Task: estimate the r2SCAN + SOC result for holes in trigonal dysprosium(III) hydride (space group P3̄c1) (remark: The undoped crystal's own electrons and holes change the coefficient by 10 μV/K or more up to 10¹⁹ per cm³ at 300 K, up to 10¹⁹ at 600 K and up to 10²⁰ at 900 K, and the second set's often at heavier doping and lower temperature too. Those values hang on the gap, and on giving electrons and holes the same relaxation time. r2SCAN can close a real gap. In the DFT code and without spin-orbit coupling, HSE06 gives these bands a gap of 0.22 eV).
Answer: highest power factor over relaxation time (300 K) 2.0 ×10¹⁰ W/(m K² s), highest power factor over relaxation time (600 K) 6.1 ×10¹⁰ W/(m K² s) and highest power factor over relaxation time (900 K) 11 ×10¹⁰ W/(m K² s)

Q: What does HSE06 + SOC give for electrons in Li10B14O25Cl2 (space group F23)?
A: The highest power factor over relaxation time (300 K) is 3.6 ×10¹⁰ W/(m K² s), the highest power factor over relaxation time (600 K) is 5.1 ×10¹⁰ W/(m K² s) and the highest power factor over relaxation time (900 K) is 4.5 ×10¹⁰ W/(m K² s).

Task: estimate the r2SCAN + SOC result for holes in monoclinic Rb₂Bi₂Se₃O₉F₂ (space group Cm).
Answer: highest power factor over relaxation time (300 K) 7.4 ×10¹⁰ W/(m K² s), highest power factor over relaxation time (600 K) 9.5 ×10¹⁰ W/(m K² s) and highest power factor over relaxation time (900 K) 9.4 ×10¹⁰ W/(m K² s)

Q: What does r2SCAN + SOC give for electron transport in triclinic CaS₂O₃·6H₂O (space group P1̄)?
A: The highest power factor over relaxation time (300 K) is 3.6 ×10¹⁰ W/(m K² s), the highest power factor over relaxation time (600 K) is 7.4 ×10¹⁰ W/(m K² s) and the highest power factor over relaxation time (900 K) is 8.4 ×10¹⁰ W/(m K² s).

Task: estimate the HSE06 + SOC result for electron transport in orthorhombic Ta₂BiO₆F (space group Imma).
Answer: highest power factor over relaxation time (300 K) 5.9 ×10¹⁰ W/(m K² s), highest power factor over relaxation time (600 K) 15 ×10¹⁰ W/(m K² s) and highest power factor over relaxation time (900 K) 25 ×10¹⁰ W/(m K² s)

Q: What does HSE06 + SOC give for holes in tetragonal Sn₂BeMgP₄ (space group I4̄)?
A: The highest power factor over relaxation time (300 K) is 13 ×10¹⁰ W/(m K² s), the highest power factor over relaxation time (600 K) is 43 ×10¹⁰ W/(m K² s) and the highest power factor over relaxation time (900 K) is 76 ×10¹⁰ W/(m K² s).

Task: estimate the HSE06 + SOC result for electron transport in orthorhombic sodium metagallate (space group Pna2₁).
Answer: highest power factor over relaxation time (300 K) 2.6 ×10¹⁰ W/(m K² s), highest power factor over relaxation time (600 K) 7.1 ×10¹⁰ W/(m K² s) and highest power factor over relaxation time (900 K) 13 ×10¹⁰ W/(m K² s)

Q: What does r2SCAN + SOC give for electrons in Bi4Te5S (space group Cm) (remark: The undoped crystal's own electrons and holes change the coefficient by 10 μV/K or more up to 10¹⁹ per cm³ at 300 K, up to 10¹⁹ at 600 K and up to 10²⁰ at 900 K, and the second set's often at heavier doping and lower temperature too. Those values hang on the gap, and on giving electrons and holes the same relaxation time. r2SCAN usually makes a gap too narrow. HSE06 gives these bands a gap of 0.04 eV)?
A: The highest power factor over relaxation time (with a coefficient of at least 100 microvolt per K, 600 K) is 7.2 ×10¹⁰ W/(m K² s).

Q: What does r2SCAN + SOC give for holes in rhombohedral SnZrMg₂O₆ (space group R3) (remark: The holes are so heavy that they may hop rather than move in bands, which the calculation assumes)?
A: The highest power factor over relaxation time (300 K) is 27 ×10¹⁰ W/(m K² s), the highest power factor over relaxation time (600 K) is 29 ×10¹⁰ W/(m K² s) and the highest power factor over relaxation time (900 K) is 28 ×10¹⁰ W/(m K² s).

Task: estimate the r2SCAN + SOC result for holes in rock-salt cadmium monosulfide (remark: The undoped crystal's own electrons and holes change the coefficient by 10 μV/K or more up to 10¹⁸ per cm³ at 600 K and up to 10¹⁹ at 900 K, and the second set's often at heavier doping and lower temperature too. Those values, of which some even have their sign reversed, hang on the gap, and on giving electrons and holes the same relaxation time. r2SCAN usually makes a gap too narrow. HSE06 gives these bands a gap of 1.23 eV).
Answer: highest power factor over relaxation time (300 K) 130 ×10¹⁰ W/(m K² s), highest power factor over relaxation time (600 K) 220 ×10¹⁰ W/(m K² s) and highest power factor over relaxation time (900 K) 290 ×10¹⁰ W/(m K² s)

Task: estimate the HSE06 + SOC result for holes in tetragonal ordered BeTe₀.₇₅Se₀.₂₅ (space group P4̄m2).
Answer: highest power factor over relaxation time (with a coefficient of at least 100 microvolt per K, 300 K) 4.9 ×10¹⁰ W/(m K² s)

Task: estimate the r2SCAN + SOC result for holes in CsPO3 (space group Pnma) (remark: The holes are so heavy that they may hop rather than move in bands, which the calculation assumes).
Answer: highest power factor over relaxation time (300 K) 8.6 ×10¹⁰ W/(m K² s), highest power factor over relaxation time (600 K) 9.7 ×10¹⁰ W/(m K² s) and highest power factor over relaxation time (900 K) 8.8 ×10¹⁰ W/(m K² s)

Q: What does r2SCAN + SOC give for electron transport in cubic strontium zirconium trioxide (space group Pm3̄m)?
A: The highest power factor over relaxation time (with a coefficient of at least 100 microvolt per K, 300 K) is 12 ×10¹⁰ W/(m K² s).

Q: What does r2SCAN + SOC give for holes in tetragonal PdRuZr₂Sb₂ (space group I4̄2d) (remark: The undoped crystal's own electrons and holes change the coefficient by 10 μV/K or more up to 10¹⁹ per cm³ at 900 K, and the second set's often at heavier doping and lower temperature too. Those values hang on the gap, and on giving electrons and holes the same relaxation time. HSE06 gives these bands a gap of 1.14 eV)?
A: The highest power factor over relaxation time (300 K) is 28 ×10¹⁰ W/(m K² s), the highest power factor over relaxation time (600 K) is 66 ×10¹⁰ W/(m K² s) and the highest power factor over relaxation time (900 K) is 87 ×10¹⁰ W/(m K² s).

Task: estimate the HSE06 + SOC result for holes in rock-salt LaAs (space group Fm-3m).
Answer: highest power factor over relaxation time (300 K) 13 ×10¹⁰ W/(m K² s), highest power factor over relaxation time (600 K) 41 ×10¹⁰ W/(m K² s) and highest power factor over relaxation time (900 K) 76 ×10¹⁰ W/(m K² s)

Task: estimate the HSE06 + SOC result for electrons in Mg2Ge2As3P (space group C2).
Answer: highest power factor over relaxation time (with a coefficient of at least 100 microvolt per K, 300 K) 22 ×10¹⁰ W/(m K² s)

Q: What does r2SCAN + SOC give for electrons in 1T-ZrS2 (space group P-3m1) (remark: The undoped crystal's own electrons and holes change the coefficient by 10 μV/K or more up to 10¹⁸ per cm³ at 900 K, and the second set's often at heavier doping and lower temperature too. Those values hang on the gap, and on giving electrons and holes the same relaxation time. r2SCAN usually makes a gap too narrow. HSE06 gives these bands a gap of 1.66 eV)?
A: The highest power factor over relaxation time (with a coefficient of at least 100 microvolt per K, 300 K) is 22 ×10¹⁰ W/(m K² s).

Q: What does r2SCAN + SOC give for holes in SrSiF6 (space group R-3m)?
A: The highest power factor over relaxation time (300 K) is 8.4 ×10¹⁰ W/(m K² s), the highest power factor over relaxation time (600 K) is 20 ×10¹⁰ W/(m K² s) and the highest power factor over relaxation time (900 K) is 28 ×10¹⁰ W/(m K² s).

Task: estimate the r2SCAN + SOC result for holes in orthorhombic calcium borohydride borate (space group Cmc2₁).
Answer: highest power factor over relaxation time (300 K) 6.8 ×10¹⁰ W/(m K² s), highest power factor over relaxation time (600 K) 11 ×10¹⁰ W/(m K² s) and highest power factor over relaxation time (900 K) 10 ×10¹⁰ W/(m K² s)

Task: estimate the r2SCAN + SOC result for holes in CuAu-I In₀.₅Al₀.₅As.
Answer: highest power factor over relaxation time (with a coefficient of at least 100 microvolt per K, 300 K) 6.7 ×10¹⁰ W/(m K² s) and highest power factor over relaxation time (with a coefficient of at least 100 microvolt per K, 600 K) 28 ×10¹⁰ W/(m K² s)

Task: estimate the HSE06 + SOC result for holes in rhombohedral ZrBi₂SrO₆ (space group R3) (remark: The holes are so heavy that they may hop rather than move in bands, which the calculation assumes).
Answer: highest power factor over relaxation time (300 K) 12 ×10¹⁰ W/(m K² s), highest power factor over relaxation time (600 K) 9.6 ×10¹⁰ W/(m K² s) and highest power factor over relaxation time (900 K) 7.8 ×10¹⁰ W/(m K² s)

Task: estimate the HSE06 + SOC result for holes in ScGaO3 (space group P63/mmc).
Answer: highest power factor over relaxation time (300 K) 12 ×10¹⁰ W/(m K² s), highest power factor over relaxation time (600 K) 48 ×10¹⁰ W/(m K² s) and highest power factor over relaxation time (900 K) 71 ×10¹⁰ W/(m K² s)

Q: What does HSE06 + SOC give for holes in monoclinic Ba₃In₂P₄O₁₆ (space group P2₁/c) (remark: The holes are so heavy that they may hop rather than move in bands, which the calculation assumes)?
A: The highest power factor over relaxation time (300 K) is 4.6 ×10¹⁰ W/(m K² s), the highest power factor over relaxation time (600 K) is 4.9 ×10¹⁰ W/(m K² s) and the highest power factor over relaxation time (900 K) is 5.1 ×10¹⁰ W/(m K² s).

Q: What does HSE06 + SOC give for electrons in Sr2HfSnO6 (space group P21/c)?
A: The highest power factor over relaxation time (300 K) is 6.1 ×10¹⁰ W/(m K² s), the highest power factor over relaxation time (600 K) is 21 ×10¹⁰ W/(m K² s) and the highest power factor over relaxation time (900 K) is 39 ×10¹⁰ W/(m K² s).